DFT-r2SCAN predicts that Co₂Ir₃Ru (space group P1̄) (remark: not the ground state; doubtful) has a cell volume of 79.25 Å³, a number of formula units Z of 1 and a volume per atom of 13.21 Å³.
r²SCAN+D4 predicts that Bi2Te (space group P-3m1) has a cell volume of 415.9 Å³, a number of atoms in the cell of 12 and a volume per atom of 34.66 Å³.
DFT-PBE gives LuYSi₂O₇ (space group C2) a cell volume of 288.8 Å³, a number of formula units Z of 2 and a volume per atom of 13.13 Å³.
DFT-PBEsol predicts that BeCaSbH (space group P3m1) has a cell volume of 66.63 Å³ and a number of formula units Z of 1.
vdW-DF2 predicts that half-Heusler HfCoSb (space group F-43m) has a cell volume of 239.8 Å³ and a number of atoms in the cell of 12.
r²SCAN+D3(BJ) predicts that C₄H₆As₁₀ (space group P2₁/c) has a cell volume of 696.6 Å³, a number of formula units Z of 2 and a volume per atom of 17.42 Å³.
optPBE-vdW gives La₃Se₄ (space group R3̄m) a cell volume (hexagonal axes, 21 atoms) of 681.3 Å³.
revPBE+D3 gives TlAsSe₂ (space group P2₁/c) a cell volume (Z = 16) of 1672 Å³.